DFT results

NiSbF5 (P-1) | r2SCAN+U | heat capacity Cv at 50 K 35.0 J/(mol K) | heat capacity Cv at 100 K 76.3 J/(mol K) | heat capacity Cv at 200 K 128.1 J/(mol K) | heat capacity Cv at 298 K 149.1 J/(mol K) | heat capacity Cv at 600 K 167.3 J/(mol K) | heat capacity Cv at 1000 K 172.2 J/(mol K)